| crystal | symmetry | case | theory | force from third-order IFCs as % of that from second-order IFCs at classical thermal displacements | 4ph percentage of the scattering rate of heat-carrying modes | off-diagonal contribution to lattice thermal conductivity in percent |
|---|---|---|---|---|---|---|
| Mo3O8Zn2 | P63mc, hexagonal | T = 300 K | r2SCAN+U | 13 | 4 | 3 |